First-principles data

Crystal & Symmetry & Theory & Result \\
\hline
LaCoO3 & R-3c & AM05 & cell volume V (hexagonal axes) 324.6 Å³; number of formula units Z 6 \\
monoclinic SnPtNiLa$_2$ & Pm, no. 6 & DFT-r2SCAN & cell volume V (Z = 1) 120.5 Å³ \\
trigonal Sn$_6$CuPd$_5$ & P$\bar{3}$m1, no. 164 & MS2 & cell volume V 232.1 Å³; number of formula units Z 1 \\
monoclinic Mn$_8$BaO$_{16}$ & P2/c, no. 13 & r2SCAN+U & cell volume V (50 atoms) 560.5 Å³ \\
monoclinic NbKO$_2$F$_2$ & P2$_1$/m, no. 11 & r2SCAN+rVV10 & cell volume V (12 atoms) 192.6 Å³; volume per atom 16.05 Å³ \\
monoclinic CoFe$_2$Ir$_6$Zr$_3$ & C2/m, no. 12 & PET-OMat-S (machine-learned potential) & cell volume V 359.2 Å³; number of formula units Z 2 \\
cubic CoIrScGe & F$\bar{4}$3m, no. 216 & PET-OMat-S (machine-learned potential) & cell volume V (Z = 4) 233.9 Å³; volume per atom 14.62 Å³ \\
ScV3O6 & R3 & DFT-PBEsol & cell volume V (hexagonal axes) 305.5 Å³; number of formula units Z 3 \\
Hf5MoCu2 & I4/mmm & DFT-r2SCAN & cell volume V (16 atoms) 295.2 Å³ \\
δ-MoC & - & DFT (LDA) & cell volume V (Z = 4) 80.42 Å³ \\
tetragonal Au$_3$ZnTa$_4$Zr$_4$ & I4mm, no. 107 & DFT-r2SCAN & cell volume V (24 atoms) 455.6 Å³; volume per atom 18.98 Å³ \\
Au4GaPb & R3 & PET-OMat-S (machine-learned potential) & cell volume V (hexagonal axes) 373.2 Å³; number of formula units Z 3 \\
Na8GdGa6Ge5O24(CH4)(BH4) & P2 & DFT-r2SCAN & cell volume V (54 atoms) 794.9 Å³ \\
monoclinic Sr$_4$Zn$_2$As$_2$BiSb & Cm, no. 8 & WC & cell volume V 593.3 Å³; number of formula units Z 2 \\
rhombohedral LaNa$_2$CsCl$_6$ & R3, no. 146 & DFT-r2SCAN & cell volume V (hexagonal axes, 30 atoms) 922.4 Å³; volume per atom 30.75 Å³ \\
tetragonal ordered ScHf$_{2.5}$Zr$_{0.5}$N$_4$ & I4/mmm, no. 139 & DFT-r2SCAN & cell volume V (32 atoms) 368.4 Å³ \\